G0W0@r²SCAN run on Sc2SeSi (space group Cmcm) finished: G0W0 electron lifetime at 2 eV = 3.1 fs, single-shot GW inelastic MFP of excited electrons at 2 eV = 0.7 nm, single-shot GW inelastic MFP of excited electrons at 5 eV = 0.4 nm, quasihole lifetime at 2 eV from one-shot GW = 6.8 fs, G0W0 hole inelastic mean free path at 2 eV = 2.68 nm
G0W0@r²SCAN run on ordered Hf0.5Zr0.5N (space group R-3m) finished: G0W0 electron lifetime at 2 eV = 7.5 fs, single-shot GW inelastic MFP of excited electrons at 2 eV = 6.6 nm, single-shot GW inelastic MFP of excited electrons at 5 eV = 1.0 nm, quasihole lifetime at 2 eV from one-shot GW = 5.8 fs, G0W0 hole inelastic mean free path at 2 eV = 5.6 nm